Simulation summary

B2 YIr in Pm-3m / r2SCAN / reflectance (450 nm): 28 % / reflectance (550 nm): 58 % / reflectance (633 nm): 69 % / reflectance (650 nm): 69 %
Rh2ScTa in P4/mmm / r2SCAN / reflectance (450 nm): 45 % / reflectance (550 nm): 51 % / reflectance (633 nm): 53 % / reflectance (650 nm): 53 %
AgAl2Sc2 in C2/m / r2SCAN / reflectance (450 nm): 42 % / reflectance (550 nm): 48 % / reflectance (633 nm): 56 % / reflectance (650 nm): 57 %
C2DyW in Pnma / r2SCAN / reflectance (450 nm): 44 % / reflectance (550 nm): 47 % / reflectance (633 nm): 49 % / reflectance (650 nm): 49 %